{"formula": "RhPSe", "sg": "P2_13, #198", "case": "Sb substitutional on Se, optimal growth conditions for forming the defect", "xc": "r2SCAN with HSE06 band edges", "defect formation energy at mid-gap [eV]": 0.90}
{"formula": "NaKS", "sg": "Pnma, #62", "case": "N substitutional on S, optimal growth conditions for forming the defect", "xc": "r2SCAN with HSE06 band edges", "defect formation energy at mid-gap [eV]": 2.49}
{"formula": "ordered InAs0.5P0.5", "sg": "P-4m2, #115", "case": "P vacancy, optimal growth conditions for forming the defect", "xc": "r2SCAN+rVV10 with HSE06 band edges", "remark": "further charges may be stable", "defect formation energy at mid-gap [eV]": 1.74}
{"formula": "CsNa8B21O36", "sg": "I-4", "case": "F on O's site, site 8g at 0.1 0.79 0.96, in the growth that favours it most", "xc": "r2SCAN with HSE06 band edges", "defect formation energy at mid-gap [eV]": 0.39}
{"formula": "hafnium trisulfide", "sg": "P2_1/m, #11", "case": "H in an interstitial position, optimal growth conditions for forming the defect", "xc": "r2SCAN+rVV10 with HSE06 band edges", "defect formation energy at mid-gap [eV]": 1.35}
{"formula": "La4Bi2S9", "sg": "Pnma", "case": "Zr on La's site, site 4c at 0.05 0.25 0.24, in the growth that favours it most", "xc": "r2SCAN+rVV10 with HSE06 band edges", "defect formation energy at mid-gap [eV]": 1.04}
{"formula": "AlMgLa3S7", "sg": "P6_3, #173", "case": "F substitutional on S, 6c site at fractional coordinates (0.1, 0.58, 0.27), growth optimized for forming this defect", "xc": "r2SCAN with HSE06 band edges", "remark": "further charges may be stable", "defect formation energy at mid-gap [eV]": 0.21}
{"formula": "lithium peroxide", "sg": "C2/m, #12", "case": "O vacancy, host decomposition products as atomic reservoirs", "xc": "r2SCAN with HSE06 band edges", "defect formation energy at mid-gap [eV]": 0.71}